With PBEsol, we obtain for HfZr2Se6 (Immm) a unit cell volume of 405.4 Å³ and a number of formula units Z of 2.
With r2SCAN, we obtain for Sn2Te3 (R-3m, #166) a volume of the unit cell (hexagonal axes) of 491.7 Å³ and a number of formula units Z of 3.